Computed values

At the DFT (r2SCAN) level, ZrSiAs [Pnma] shows a volume of the unit cell of 217.9 Å³ and a number of formula units Z of 4. At the r2SCAN+U level, Mn3Cm2Sb3O14 [C2/m] shows a volume of the unit cell of 544.3 Å³ and a number of atoms in the cell of 44. At the rVV10+U level, KLaZr2O6 [Amm2] shows a volume of the unit cell (20 atoms) of 290.9 Å³. At the MACE-MPA-0 (machine-learned potential) level, MgNi6AsP3 [Amm2] shows a volume of the unit cell (22 atoms) of 270.5 Å³ and a volume per atom of 12.29 Å³. According to DFT (PBEsol), Ag5Cu2Au [Pmm2] has a volume of the unit cell (Z = 1) of 123.8 Å³. According to hybrid DFT (HSE06), Ir2AuCu21 [P2/m] has a volume of the unit cell (24 atoms) of 299.2 Å³ and a volume per atom of 12.47 Å³. According to PET-MAD-S 1.6+D3(BJ) (machine-learned potential), AuAlSSe [Cc] has a volume of the unit cell of 356.3 Å³ and a number of atoms in the cell of 16. According to DFT (r2SCAN), BeAg2SnTe4 [I-42m] has a volume of the unit cell (16 atoms) of 485.5 Å³. At the hybrid DFT (HSE06) level, Ba2TiSnO6 [Fm-3m] shows a volume of the unit cell (40 atoms) of 531.5 Å³. At the DFT-LDA level, ordered Si1.5Sn0.5C [P321] shows a volume of the unit cell of 169.3 Å³ and a number of atoms in the cell of 12. According to r2SCAN+rVV10, In2Sn2O5 [C2/c] has a volume of the unit cell (36 atoms) of 578.2 Å³. According to MACE-MPA-0 (machine-learned potential), NiAu [P4/nmm] has a volume of the unit cell (4 atoms) of 58.37 Å³. At the DFT (PBEsol) level, GeSiC2 [P-4m2] shows a volume of the unit cell (4 atoms) of 44.32 Å³. At the DFT-LDA level, Hg2SiS4 [I-42m] shows a volume of the unit cell of 323.0 Å³ and a number of atoms in the cell of 14. According to DFT (PBEsol), GaAl2AsSb2 [Imm2] has a volume of the unit cell of 323.1 Å³ and a number of formula units Z of 2. According to r2SCAN+U+rVV10, CoCrI4 [P21212] has a volume of the unit cell of 386.8 Å³ and a number of formula units Z of 2.